DFT results

When the (010) surface of CdZn4Te4Se (Imm2) is calculated with band alignment in G0W0 (on r²SCAN's bands), the surface ionization energy (G0W0) is 6.25 eV and the G0W0 electron affinity of the most stable surface is 4.00 eV.

When a monoclinic indium pyrosilicate(010) slab (P2_1/c) is calculated with G₀W₀@r²SCAN, with the vacuum from r²SCAN, the surface ionization energy (G0W0) is 9.59 eV and the surface G0W0 electron affinity is 3.86 eV.